Calculated properties

crystal	space group	system	functional	remark	result
I4Na2Pb	Cmmm	H_i	DD-RSH-CAM	further charges may be stable	(+/-) CTL above the VBM 2.24 eV; (+/-) CTL below the CBM 2.15 eV
C3H3CsN2O3S	P21/c	-	r2SCAN+rVV10 and r2SCAN	-	wavenumber of the most intense infrared band 3312 cm⁻¹; integrated intensity of the strongest infrared absorption band 1072 km/mol; infrared intensity sum 4852 km/mol; wavenumber of the highest-lying longitudinal polar phonon 3331 cm⁻¹
glassy O0.625Al0.25Si0.125	-	Cl_O	HSE	this method failed its lab check; a learned potential made the glass; HSE06 spreads holes too much in silica; the carrier often lies away from the defect	std. dev. of the +1/0 charge transition level (above VBM, over sites) 0.50 eV; std. dev. of the 0/-1 charge transition level (above VBM, over sites) 1.16 eV; std. dev. of the +1/-1 charge transition level (above VBM, over sites) 0.66 eV
SnY2Zn5	Cmcm	-	r²SCAN	-	ε_2^inter(0.5 eV) 51; ε_2^inter(0.75 eV) 46; ε_2^inter(1 eV) 32; ε_2^inter(1.25 eV) 34; ε_2^inter(1.5 eV) 26; ε_2^inter(2 eV) 20
F6ReTl2	P-3m1	-	r²SCAN	-	net magnetization 0.0 μ_B/atom
Bi2CrS4	C2/m	-	r²SCAN	-	net magnetization 0.6 μ_B/atom
N2O	Pnma	external pressure of 2 GPa	GLLB-SC	-	directionally averaged hole effective mass (harmonic mean) 4.580 m₀
CuHf2In	P4/mmm	-	r²SCAN	-	real part of the dielectric function at 633 nm -3.8; imaginary part of the relative permittivity at 633 nm 16